When rhombohedral NaZn₂ScO₄ in R3̄m is calculated with r²SCAN, the cell volume per atom is 11.7 Å3/atom.
We ran GGA-PBEsol on monoclinic ordered Ba₀.₅Sr₁.₅MgAs₂ in Cm (remark: doubtful) and found that its ε_∞ (isotropic average) is 9.122 and its long-wavelength refractive index n_∞ averaged over polarisation directions is 3.020.
We ran r2SCAN+rVV10 on monoclinic Na₃PuHf₂Te₆ in C2/m and found that its shortest Hf–Te bond length is 2.91 Å, its shortest Na–Te bond length is 3.07 Å and its shortest Pu–Te bond length is 3.12 Å.
When hexagonal hafnium lead carbide (Hf₂PbC) in P6₃/mmc ((0001) in-plane biaxial strain of -0.75%) is calculated with N12, the computed band gap E_g is 0.00 eV.
When Fe(110) covered by LaScO₃(100) is calculated with r2SCAN+rVV10 (remark: this method missed its lab check), the electronic contribution to the film's out-of-plane dielectric constant is 4.65.
When BaCrSe3 in C2221 is calculated with r2SCAN+rVV10, the Cr quadrupolar coupling magnitude is 7.88 MHz and the position of the highest-frequency peak in the chromium NQR spectrum is 4.14 MHz.
We ran r²SCAN on orthorhombic V₂Ru₃Pt₃ in Pmmm and found that its L* value is 87, its colour parameter a* is -1, its CIELAB yellow-blue coordinate b* is -1 and its chroma (C*_ab) is 2.
When ZnInGaTeSe3 in P1 is calculated with r²SCAN (remark: signs depend on the cell's orientation), the second-order nonlinear coefficient d13 is 3.42 pm/V, the second-order nonlinear coefficient d31 is -1.61 pm/V, the second-order nonlinear coefficient d11 is -0.96 pm/V and the second-order nonlinear coefficient d12 is 0.64 pm/V.
When Na4Be4AsP3 in I4mm is calculated with HSE, the computed band gap E_g is 2.18 eV.
We ran SOGGA on tetragonal Au₂AgZn in P4/mmm (remark: doubtful) and found that its average electron speed at the Fermi level is 10.93 10⁵ m/s.
We ran r²SCAN on tetragonal ordered Ba₀.₂₅Sr₀.₇₅ in P4/mmm and found that its elastic shear modulus is 6.8 GPa, its elastic modulus is 16.9 GPa, its transverse contraction ratio is 0.24, its ρ_calc is 2.88 g cm⁻³, its bulk modulus −V(∂P/∂V) is 10.8 GPa and its universal anisotropic index is 3.1.
When Ta4WC5 in I4/mmm is calculated with MACE-MPA-0 (machine-learned potential), the formation energy is -0.48 eV/atom.
When orthorhombic Cr₃Pt₅ in Cmmm is calculated with r²SCAN, the magnetisation μ_0M is 0.32 T and the degree of spin polarisation at the Fermi energy is 28 %.
We ran r²SCAN on cubic Ca₃Ru₄Ge₄ in I4̄3m and found that its elastic shear modulus is 46.5 GPa, its elastic modulus is 123 GPa, its transverse contraction ratio is 0.32, its ρ_calc is 6.27 g cm⁻³, its bulk modulus −V(∂P/∂V) is 117 GPa and its universal anisotropic index is 0.09.
When tetragonal MgHf₃N₄(100) in I4/mmm is calculated with r²SCAN (remark: on (100), C next to Hf, H to N), the dissociative chemisorption energy of CH₄ with fragments on neighbouring sites at the r²SCAN level is 0.69 eV.
When orthorhombic BaCoSb₂ in Cmcm is calculated with r2SCAN+rVV10, the mean atoms-in-molecules (AIM) basin volume for Ba is 26.4 Å^3, the mean atoms-in-molecules (AIM) basin volume for Co is 15.9 Å^3 and the mean atoms-in-molecules (AIM) basin volume for Sb is 30.9 Å^3.
We ran r2SCAN+U on the (011) surface of SrMn(SeO3)2 in P21/c (ending in O over Mn) and found that its height of occupied surface states above the valence-band maximum (VBM) is 0.20 eV and its mean tensile surface stress (τ_11 + τ_22)/2 is 0.1 N/m.
We ran r2SCAN+SOC on electrons in Ag2InBSe4 in I-4 and found that its peak thermoelectric power factor per relaxation time at 300 K is 1.3 ×10¹⁰ W/(m K² s), its peak thermoelectric power factor per relaxation time at 600 K is 3.6 ×10¹⁰ W/(m K² s) and its peak thermoelectric power factor per relaxation time at 900 K is 6.4 ×10¹⁰ W/(m K² s).
We ran HSE06+SOC on tetragonal MgGa₂SnAs₄ in I4̄2m and found that its Seebeck coefficient α at 600 K without doping is -667 μV/K and its Seebeck coefficient α at 900 K without doping is -429 μV/K.
When monoclinic Sc₆Te₂S in P2₁/c is calculated with r²SCAN, the cell volume per atom is 22.7 Å3/atom.
We ran r2SCAN+rVV10 on Fd-3m PrMg2(110) on P21/c As2Se3(010) (remark: this method failed a lab check: work of separation) and found that its interfacial work of separation is 4.94 J m⁻².
When TaAlAg4 in F-43m is calculated with r²SCAN, the ρ_calc is 9.992 g cm⁻³, the nearest-neighbor distance averaged over all atoms is 2.808 Å, the a is 7.519 Å and the average distance from the Ag site to its 6 nearest neighbors is 2.658 Å.
When hexagonal Mo₂P₃ in P6̄m2 is calculated with r²SCAN, the Fermi-level density of states is 0.18 per eV per atom.
We ran LDA on Ni2B in Fm-3m and found that its computed band gap E_g is 0.00 eV. When Ni2B (I4/mcm) is measured, the band gap is 0 eV (metallic, no gap).
When cubic Pt₇Ni in Fm3̄m is calculated with EAM (force field), the bulk modulus B is 282 GPa.
When trigonal zirconium(IV) molybdate (ZrMo₂O₈) in P3̄m1 is calculated with r2SCAN+D3(BJ) (remark: doubtful), the c lattice constant is 5.801 Å.
When rhombohedral Ni₃Se₈ in R3̄ is calculated with r²SCAN, the mean atoms-in-molecules (AIM) basin volume for Ni is 11.3 Å^3 and the mean atoms-in-molecules (AIM) basin volume for Se is 22.4 Å^3.
We ran r2SCAN+rVV10 on cubic CdSe(110) covered by ZnSnSb₂(110) and found that its interfacial work of separation is 1.05 J m⁻², its minimum distance across the interface is 2.46 Å and its interfacial dipole is -0.24 eV.
When KGd(SeO4)2 in P-3m1 is calculated with r²SCAN, the electron eff. mass (ab plane) is 0.60 m_e and the electron effective mass along the c axis is 1.1 m_e.
We ran r²SCAN on orthorhombic KBi₂CuS₄ in Cmc2₁ and found that its density-of-states mass of conduction electrons is 0.60 m_e, its effective DOS N_c (T = 300 K) is 1.2e+19 cm⁻³, its ΔE to next CB is 0.00 eV, its effective mass of holes is 1.3 m_e, its valence-band density-of-states effective mass is 4.6 m_e and its effective density of states in the valence band at 300 K is 2.5e+20 cm⁻³.
We ran r²SCAN on Ba6IrPtAu2 in R3 and found that its ρλ product along the least favorable axis is 39.4 ×10⁻¹⁶ Ω m².
We ran HSE06+SOC on electrons in AgNbO3 in Pm-3m and found that its peak thermoelectric power factor per relaxation time at 300 K is 30 ×10¹⁰ W/(m K² s), its peak thermoelectric power factor per relaxation time at 600 K is 73 ×10¹⁰ W/(m K² s) and its peak thermoelectric power factor per relaxation time at 900 K is 110 ×10¹⁰ W/(m K² s).